When Ca3Pd2Ag2 (Cmmm) is calculated with r2SCAN, the ΔE_hull is 71 meV/atom, the crystal binding energy relative to isolated atoms is 3.34 eV atom⁻¹, the electronic density of states at the Fermi level N(EF) is 0.42 per eV per atom, the bare electronic specific heat coefficient γ is 7.00 mJ/(mol K²) and the density is 5.61 g/cm3. We ran r2SCAN on La3Ni2Pd2Si4 (Immm) and found that its ΔE_hull is 48 meV/atom, its crystal binding energy relative to isolated atoms is 5.21 eV atom⁻¹, its electronic density of states at the Fermi level N(EF) is 0.64 per eV per atom, its bare electronic specific heat coefficient γ is 16.5 mJ/(mol K²) and its density is 6.66 g/cm3. We ran r2SCAN on Zr3Ni4Al2 (C2/m) and found that its ΔE_hull is 88 meV/atom, its crystal binding energy relative to isolated atoms is 5.29 eV atom⁻¹, its electronic density of states at the Fermi level N(EF) is 0.72 per eV per atom, its bare electronic specific heat coefficient γ is 15.39 mJ/(mol K²) and its density is 6.65 g/cm3. We ran r2SCAN on Ca3MgIn4 (P4/mmm) and found that its ΔE_hull is 52 meV/atom, its crystal binding energy relative to isolated atoms is 2.67 eV atom⁻¹, its electronic density of states at the Fermi level N(EF) is 0.35 per eV per atom, its bare electronic specific heat coefficient γ is 6.72 mJ/(mol K²) and its density is 4.69 g/cm3.